Task: estimate the r2SCAN + spin-orbit coupling result for LaYO2Te (space group I4mm).
Answer: undoped Seebeck coefficient (900 K) 771 μV/K

Q: What does r2SCAN + spin-orbit coupling give for CuPt2S4 (space group P2/m, no. 10) (remark: The undoped crystal's own electrons and holes change the coefficient by 10 μV/K or more up to 10¹⁹ per cm³ at 600 K and up to 10²⁰ at 900 K, and the second set's often at heavier doping and lower temperature too. Those values, of which some even have their sign reversed, hang on the gap, and on giving electrons and holes the same relaxation time. r2SCAN usually makes a gap too narrow. HSE06 gives these bands a gap of 0.98 eV)?
A: The undoped Seebeck coefficient (third, 300 K) is -357 μV/K, the undoped Seebeck coefficient (third, 600 K) is -297 μV/K and the undoped Seebeck coefficient (third, 900 K) is -277 μV/K.

Task: estimate the r2SCAN + spin-orbit coupling result for LaYCrN4 (space group P21/m).
Answer: undoped Seebeck coefficient (900 K) -131 μV/K

Task: estimate the r2SCAN + spin-orbit coupling result for cadmium diarsenide (space group I4_122, no. 98) (remark: The undoped crystal's own electrons and holes change the coefficient by 10 μV/K or more up to 10¹⁸ per cm³ at 600 K and up to 10¹⁹ at 900 K, and the second set's often at heavier doping and lower temperature too. Those values, of which some even have their sign reversed, hang on the gap, and on giving electrons and holes the same relaxation time. r2SCAN usually makes a gap too narrow. HSE06 gives these bands a gap of 0.93 eV).
Answer: undoped Seebeck coefficient (a, 300 K) -254 μV/K, undoped Seebeck coefficient (a, 600 K) -219 μV/K, undoped Seebeck coefficient (a, 900 K) -178 μV/K, undoped Seebeck coefficient (c, 300 K) -567 μV/K, undoped Seebeck coefficient (c, 600 K) -349 μV/K and undoped Seebeck coefficient (c, 900 K) -260 μV/K

Task: estimate the HSE06 + spin-orbit coupling result for Nb3S5 (space group P1, no. 1).
Answer: undoped Seebeck coefficient (300 K) 20 μV/K, undoped Seebeck coefficient (600 K) 50 μV/K and undoped Seebeck coefficient (900 K) 70 μV/K

Q: What does HSE06 + spin-orbit coupling give for BiTe2 (space group C2/m)?
A: The undoped Seebeck coefficient (best conducting, 300 K) is -138 μV/K, the undoped Seebeck coefficient (best conducting, 600 K) is -81 μV/K, the undoped Seebeck coefficient (best conducting, 900 K) is -46 μV/K, the undoped Seebeck coefficient (second, 300 K) is 122 μV/K, the undoped Seebeck coefficient (second, 600 K) is 91 μV/K and the undoped Seebeck coefficient (second, 900 K) is 88 μV/K.

Task: estimate the HSE06 hybrid DFT result for LiPrGe (space group P-62m, no. 189).
Answer: undoped Seebeck coefficient (c, 600 K) -48 μV/K and undoped Seebeck coefficient (c, 900 K) -43 μV/K

Q: What does r2SCAN + spin-orbit coupling give for hafnium disulfide (space group P2_1/m, no. 11)?
A: The undoped Seebeck coefficient (best conducting, 900 K) is -537 μV/K, the undoped Seebeck coefficient (second, 900 K) is 305 μV/K and the undoped Seebeck coefficient (third, 900 K) is 49 μV/K.

Task: estimate the r2SCAN + spin-orbit coupling result for CuSnAsS4 (space group Imma) (remark: The undoped crystal's own electrons and holes change the coefficient by 10 μV/K or more up to 10¹⁸ per cm³ at 300 K, up to 10¹⁹ at 600 K and up to 10²⁰ at 900 K, and the second set's often at heavier doping and lower temperature too. Those values, of which some even have their sign reversed, hang on the gap, and on giving electrons and holes the same relaxation time. r2SCAN usually makes a gap too narrow. HSE06 gives these bands a gap of 0.66 eV).
Answer: undoped Seebeck coefficient (a, 300 K) -102 μV/K, undoped Seebeck coefficient (a, 600 K) -34 μV/K, undoped Seebeck coefficient (a, 900 K) -50 μV/K, undoped Seebeck coefficient (b, 300 K) -41 μV/K, undoped Seebeck coefficient (b, 600 K) -19 μV/K and undoped Seebeck coefficient (b, 900 K) -44 μV/K

Q: What does r2SCAN + spin-orbit coupling give for Cu2BeSnTe4 (space group I-4, no. 82) (remark: The undoped crystal's own electrons and holes change the coefficient by 10 μV/K or more up to 10¹⁸ per cm³ at 300 K, up to 10¹⁹ at 600 K and up to 10²⁰ at 900 K, and the second set's often at heavier doping and lower temperature too. Those values, of which some even have their sign reversed, hang on the gap, and on giving electrons and holes the same relaxation time. r2SCAN usually makes a gap too narrow. HSE06 gives these bands a gap of 0.57 eV)?
A: The undoped Seebeck coefficient (300 K) is -83 μV/K, the undoped Seebeck coefficient (600 K) is -53 μV/K and the undoped Seebeck coefficient (900 K) is -28 μV/K.

Q: What does r2SCAN + spin-orbit coupling give for K2CuAs (space group Cmcm, no. 63) (remark: The undoped crystal's own electrons and holes change the coefficient by 10 μV/K or more up to 10¹⁸ per cm³ at 900 K, and the second set's often at heavier doping and lower temperature too. Those values hang on the gap, and on giving electrons and holes the same relaxation time. r2SCAN usually makes a gap too narrow. HSE06 gives these bands a gap of 1.87 eV)?
A: The undoped Seebeck coefficient (900 K) is -670 μV/K.

Task: estimate the r2SCAN + spin-orbit coupling result for CdZn3Se4 (space group P-4m2, no. 115).
Answer: undoped Seebeck coefficient (a, 900 K) -599 μV/K and undoped Seebeck coefficient (c, 900 K) -662 μV/K

Task: estimate the HSE06 + spin-orbit coupling result for HgZnS2 (space group Pmn21).
Answer: undoped Seebeck coefficient (900 K) -541 μV/K

Q: What does HSE06 + spin-orbit coupling give for NaSrAs (space group P-62m, no. 189)?
A: The undoped Seebeck coefficient (900 K) is -673 μV/K.

Task: estimate the r2SCAN + spin-orbit coupling result for stannite CZTSe (remark: The undoped crystal's own electrons and holes change the coefficient by 10 μV/K or more up to 10¹⁹ per cm³ at 300 K, up to 10²⁰ at 600 K and up to 10²⁰ at 900 K, and the second set's often at heavier doping and lower temperature too. Those values, of which some even have their sign reversed, hang on the gap, and on giving electrons and holes the same relaxation time. r2SCAN usually makes a gap too narrow. HSE06 gives these bands a gap of 0.57 eV).
Answer: undoped Seebeck coefficient (300 K) -63 μV/K, undoped Seebeck coefficient (600 K) -68 μV/K and undoped Seebeck coefficient (900 K) -58 μV/K

Task: estimate the HSE06 + spin-orbit coupling result for Bi2TeI (space group R-3m, no. 166).
Answer: undoped Seebeck coefficient (300 K) 9 μV/K, undoped Seebeck coefficient (600 K) 12 μV/K and undoped Seebeck coefficient (900 K) 10 μV/K

Task: estimate the r2SCAN + spin-orbit coupling result for Ag2GeS3 (space group Cmc2_1, no. 36) (remark: The undoped crystal's own electrons and holes change the coefficient by 10 μV/K or more up to 10¹⁸ per cm³ at 900 K, and the second set's often at heavier doping and lower temperature too. Those values hang on the gap, and on giving electrons and holes the same relaxation time. r2SCAN usually makes a gap too narrow. HSE06 gives these bands a gap of 1.62 eV).
Answer: undoped Seebeck coefficient (600 K) -563 μV/K and undoped Seebeck coefficient (900 K) -390 μV/K

Q: What does r2SCAN + spin-orbit coupling give for SrRh2(P2O7)2 (space group P-1)?
A: The undoped Seebeck coefficient (900 K) is -651 μV/K.

Q: What does r2SCAN + spin-orbit coupling give for CsAuSe3 (space group C2/c, no. 15) (remark: The undoped crystal's own electrons and holes change the coefficient by 10 μV/K or more up to 10¹⁸ per cm³ at 900 K, and the second set's often at heavier doping and lower temperature too. Those values hang on the gap, and on giving electrons and holes the same relaxation time. r2SCAN usually makes a gap too narrow. HSE06 gives these bands a gap of 1.71 eV)?
A: The undoped Seebeck coefficient (600 K) is -350 μV/K and the undoped Seebeck coefficient (900 K) is -227 μV/K.

Task: estimate the HSE06 + spin-orbit coupling result for BiRuTe (space group P2_1/c, no. 14).
Answer: undoped Seebeck coefficient (600 K) 116 μV/K and undoped Seebeck coefficient (900 K) 103 μV/K

Task: estimate the r2SCAN + spin-orbit coupling result for Cd3ZnO4 (space group Cmmm, no. 65) (remark: The undoped crystal's own electrons and holes change the coefficient by 10 μV/K or more up to 10¹⁹ per cm³ at 300 K, up to 10²⁰ at 600 K and up to 10²⁰ at 900 K, and the second set's often at heavier doping and lower temperature too. Those values, of which some even have their sign reversed, hang on the gap, and on giving electrons and holes the same relaxation time. r2SCAN usually makes a gap too narrow. HSE06 gives these bands a gap of 0.92 eV).
Answer: undoped Seebeck coefficient (a, 300 K) -156 μV/K, undoped Seebeck coefficient (a, 600 K) -80 μV/K, undoped Seebeck coefficient (a, 900 K) -54 μV/K, undoped Seebeck coefficient (b, 300 K) -12 μV/K, undoped Seebeck coefficient (b, 600 K) 1 μV/K and undoped Seebeck coefficient (b, 900 K) -1 μV/K

Task: estimate the HSE06 + spin-orbit coupling result for AgAuF6 (space group R-3, no. 148).
Answer: undoped Seebeck coefficient (a, 900 K) 228 μV/K and undoped Seebeck coefficient (c, 900 K) 119 μV/K

Task: estimate the r2SCAN + spin-orbit coupling result for Cd2P3Cl (space group C2/c).
Answer: undoped Seebeck coefficient (900 K) -317 μV/K

Q: What does r2SCAN + spin-orbit coupling give for HfZnPN (space group R-3m, no. 166) (remark: The undoped crystal's own electrons and holes change the coefficient by 10 μV/K or more up to 10¹⁹ per cm³ at 600 K and up to 10²⁰ at 900 K, and the second set's often at heavier doping and lower temperature too. Those values hang on the gap, and on giving electrons and holes the same relaxation time. r2SCAN usually makes a gap too narrow. HSE06 gives these bands a gap of 0.78 eV)?
A: The undoped Seebeck coefficient (300 K) is 140 μV/K, the undoped Seebeck coefficient (600 K) is 93 μV/K and the undoped Seebeck coefficient (900 K) is 73 μV/K.